Calculated properties

BaSeS (Cc) was studied in r2SCAN+rVV10, where its magnetic moment per formula unit equals 0.00 μB. Cu2RuO3 (copper ruthenium oxide) (P-1) was studied in DFT (r2SCAN) (remark: the magnetic order is undecided), where its magnetic moment per formula unit equals 1.00 μB. Ce2AsCl2I (P4mm) was studied in DFT (LDA) (remark: another spin order may be lower), where its magnetic moment per formula unit equals 1.79 μB. Within DFT (r2SCAN), Pr2Ru3Ge5 (praseodymium ruthenium germanide) (P4/mnc) (remark: 4f moments left out) is found to have a magnetic moment per formula unit of 0.00 μB. Within hybrid DFT (HSE06), NbRb2HO3 (I4mm) is found to have a magnetic moment per formula unit of 0.00 μB. Within GAM, FeZn3 (I4/mmm) (remark: other calculations of this phase find no net moment) is found to have a magnetic moment per formula unit of 2.14 μB. Within DFT (r2SCAN), the Cu-Cd-Al compound Cu3Cd2Al (P4_132) is found to have a magnetic moment per formula unit of 0.00 μB. BaMg2In2 (I4/mmm) was studied in r2SCAN+rVV10, where its magnetic moment per formula unit equals 0.00 μB. AgTaS2 (silver tantalum sulfide) (R3m) was studied in DFT (r2SCAN), where its magnetic moment per formula unit equals 0.00 μB. Within DFT (r2SCAN), TiNb3V7Mo (P3m1) is found to have a magnetic moment per formula unit of 0.00 μB. CoF2 (P-31m) was studied in r2SCAN+U+rVV10, where its magnetic moment per formula unit equals 1.00 μB. K2NiMo2O8 (Cmce) was studied in r2SCAN+U, where its magnetic moment per formula unit equals 0.00 μB. Within BLYP, the Fe-Co-Pd compound FeCoPd2 (Fm-3m) (remark: another spin order may be lower) is found to have a magnetic moment per formula unit of 5.61 μB. B2 CoFe (Pm-3m) was studied in LAK, where its magnetic moment per formula unit equals 4.85 μB. SnYSbO6 (P4_2nm) was studied in hybrid DFT (HSE06), where its magnetic moment per formula unit equals 0.00 μB. K2S2O7 (P1) was studied in DFT (PBEsol), where its magnetic moment per formula unit equals 0.00 μB. Within DFT (r2SCAN), WReC (tungsten rhenium carbide) (P3m1) is found to have a magnetic moment per formula unit of 0.00 μB. K3Cu8S6 (C2/m) was studied in DFT (r2SCAN), where its magnetic moment per formula unit equals 0.00 μB. TaV2C (C2/m) was studied in DFT (r2SCAN), where its magnetic moment per formula unit equals 0.00 μB. Within r2SCAN+rVV10, antifluorite Rb2O is found to have a magnetic moment per formula unit of 0.00 μB. V3AlC2N2 (P-6m2) was studied in hybrid DFT (HSE06) (remark: another spin order may be lower), where its magnetic moment per formula unit equals 2.73 μB. Within DFT (r2SCAN), the Co-Al compound Co5Al (P4/mmm) is found to have a magnetic moment per formula unit of 8.33 μB. Within HSEsol, NaPt2Au3O6 (sodium platinum gold oxide) (C2/m) is found to have a magnetic moment per formula unit of 0.00 μB. Zr6Si (zirconium silicide) (I4/mmm) was studied in DFT (r2SCAN), where its magnetic moment per formula unit equals 0.00 μB. Within r2SCAN+U, LaBiCrO6 (Cc) is found to have a magnetic moment per formula unit of 0.00 μB. Within DFT (r2SCAN), RhCu2 (P-3m1) is found to have a magnetic moment per formula unit of 0.00 μB. Within DFT (r2SCAN), ZnRu4O10 (P42/mnm) is found to have a magnetic moment per formula unit of 0.00 μB. BaIrP (P4/nmm) was studied in DFT (r2SCAN), where its magnetic moment per formula unit equals 0.00 μB. cubic VO was studied in DFT (PBEsol), where its magnetic moment per formula unit equals 0.00 μB. Within DFT (r2SCAN), Lu4AsP3 (R-3m) is found to have a magnetic moment per formula unit of 0.00 μB. Within B3LYP, Zn6MnO8 (zinc manganese oxide) (Fm-3m) (remark: another spin order may be lower) is found to have a magnetic moment per formula unit of 3.0 μB. Gd2Zr2O7 (gadolinium zirconium oxide) (Cc) was studied in DFT (r2SCAN), where its magnetic moment per formula unit equals 0.00 μB.